Calculated properties

NiAgAs₂ (space group P3̄m1) by r2SCAN -> absorption of a small sphere in water (400 to 700 nm) 16 μm²/μm³, absorption of a small sphere in water (700 to 1350 nm) 4.4 μm²/μm³
Hf₆PtSn₂ (space group P6̄2m) by r2SCAN -> absorption of a small sphere in water (400 to 700 nm) 15 μm²/μm³, absorption of a small sphere in water (700 to 1350 nm) 4.9 μm²/μm³
PdPtAgZn (space group P4mm) by r2SCAN -> absorption of a small sphere in water (400 to 700 nm) 20 μm²/μm³, absorption of a small sphere in water (700 to 1350 nm) 5.9 μm²/μm³
Sc₂PdGa₂ (space group C2/m) by r2SCAN -> absorption of a small sphere in water (400 to 700 nm) 22 μm²/μm³, absorption of a small sphere in water (700 to 1350 nm) 5.8 μm²/μm³
CaLa2Bi9 (space group P4/mmm) by r2SCAN+rVV10 -> absorption of a small sphere in water (400 to 700 nm) 13 μm²/μm³, absorption of a small sphere in water (700 to 1350 nm) 3.4 μm²/μm³
Ti₂CrCoIr₂Ga₂ (space group P4̄m2) by r2SCAN -> absorption of a small sphere in water (400 to 700 nm) 6.9 μm²/μm³, absorption of a small sphere in water (700 to 1350 nm) 2.8 μm²/μm³
NiRhIn₂ (space group P4/mmm) by r2SCAN -> absorption of a small sphere in water (400 to 700 nm) 22 μm²/μm³, absorption of a small sphere in water (700 to 1350 nm) 8.7 μm²/μm³
GdMnSi (space group P4/nmm) by r2SCAN -> absorption of a small sphere in water (400 to 700 nm) 14 μm²/μm³, absorption of a small sphere in water (700 to 1350 nm) 4.7 μm²/μm³
Th₃Tl₅ (space group Cmcm) by r2SCAN -> absorption of a small sphere in water (400 to 700 nm) 15 μm²/μm³, absorption of a small sphere in water (700 to 1350 nm) 4.1 μm²/μm³
SrLaIr₂Ga₂ (space group P3̄m1) by r2SCAN -> absorption of a small sphere in water (400 to 700 nm) 17 μm²/μm³, absorption of a small sphere in water (700 to 1350 nm) 5.8 μm²/μm³
Y2PdAg (space group P4/mmm) by r2SCAN -> absorption of a small sphere in water (400 to 700 nm) 34 μm²/μm³, absorption of a small sphere in water (700 to 1350 nm) 8.5 μm²/μm³
SrMg6Cu6 (space group Immm) by r2SCAN -> absorption of a small sphere in water (400 to 700 nm) 26 μm²/μm³, absorption of a small sphere in water (700 to 1350 nm) 1.6 μm²/μm³
Sr₂ZnAl₂ (space group Immm) by r2SCAN -> absorption of a small sphere in water (400 to 700 nm) 19 μm²/μm³, absorption of a small sphere in water (700 to 1350 nm) 4.1 μm²/μm³
PdPtCu₄ (space group Cmcm) by r2SCAN -> absorption of a small sphere in water (400 to 700 nm) 19 μm²/μm³, absorption of a small sphere in water (700 to 1350 nm) 4.6 μm²/μm³
Zr₃Cu₄Ge₄ (space group Immm) by r2SCAN -> absorption of a small sphere in water (400 to 700 nm) 10 μm²/μm³, absorption of a small sphere in water (700 to 1350 nm) 5.4 μm²/μm³
Mg3TaPt4 (space group P4/mmm) by r2SCAN -> absorption of a small sphere in water (400 to 700 nm) 19 μm²/μm³, absorption of a small sphere in water (700 to 1350 nm) 3.6 μm²/μm³
Ag₂CuAl (space group P4mm) by r2SCAN -> absorption of a small sphere in water (400 to 700 nm) 18 μm²/μm³, absorption of a small sphere in water (700 to 1350 nm) 3.0 μm²/μm³
Cu12AuGa3 (space group P4/mmm) by r2SCAN -> absorption of a small sphere in water (400 to 700 nm) 25 μm²/μm³, absorption of a small sphere in water (700 to 1350 nm) 1.5 μm²/μm³
YMoGe₃ (space group P6₃/mmc) by r2SCAN -> absorption of a small sphere in water (400 to 700 nm) 7.7 μm²/μm³, absorption of a small sphere in water (700 to 1350 nm) 4.7 μm²/μm³
Sc3IrPd2 (space group Cmmm) by r2SCAN -> absorption of a small sphere in water (400 to 700 nm) 27 μm²/μm³, absorption of a small sphere in water (700 to 1350 nm) 6.5 μm²/μm³
SrTiPd₂ (space group P4/mmm) by r2SCAN -> absorption of a small sphere in water (400 to 700 nm) 23 μm²/μm³, absorption of a small sphere in water (700 to 1350 nm) 4.7 μm²/μm³
HgCdTeS (space group R3m) by r2SCAN+rVV10 -> absorption of a small sphere in water (400 to 700 nm) 7.8 μm²/μm³, absorption of a small sphere in water (700 to 1350 nm) 1.6 μm²/μm³
Mo₂RuPd (space group I4/mmm) by r2SCAN -> absorption of a small sphere in water (400 to 700 nm) 7.4 μm²/μm³, absorption of a small sphere in water (700 to 1350 nm) 2.9 μm²/μm³
BaCu₂As₂ (space group P4/mmm) by r2SCAN -> absorption of a small sphere in water (400 to 700 nm) 16 μm²/μm³, absorption of a small sphere in water (700 to 1350 nm) 15 μm²/μm³